| Formula | Symmetry | Functional | Formation energy [eV/atom] |
|---|---|---|---|
| SrMgIn4 | Immm | r2SCAN meta-GGA | -0.34 |
| C28H28Cl6Fe2N4O2S2 | P-1 | r2SCAN+rVV10 | -0.12 |
| Er2RhSi2B | Fddd | r2SCAN+rVV10 | -0.83 |
| C6H15NO8 | P2_1 | r2SCAN+rVV10 | -0.72 |